Computed values

## monoclinic Na3Ni2O6Pt in No. 12
r2SCAN+U results
V/N: 10 A^3/atom

## tetragonal CuInMn2S4 in No. 121
B3LYP results
calculated minimum direct energy gap: 2.594 eV
Voigt–Reuss–Hill shear modulus: 23.34 GPa
polycrystalline Young's modulus (Hill): 61.55 GPa
maximum spin magnetic moment on a single atom: 4.397 μ_B
Poisson's ratio (Voigt–Reuss–Hill average): 0.319
aggregate compressional wave velocity VP: 4.800 km s⁻¹